Simulation summary

| crystal | space group | functional | result |
|---|---|---|---|
| C16H13IOSe | P-1 | r2SCAN+rVV10 | energy above hull 218 meV/atom; cohesive energy 5.02 eV/atom; density 2.05 g/cm³; formation energy with spin-orbit coupling 0.006 eV/atom |
| GdAu2Ge2 | I4/mmm | PBEsol | density of states within about 0.2 eV of the Fermi level 0.468 states/eV per atom; spin polarisation near the Fermi level -45.12 %; largest spin moment on one atom 6.725 μB |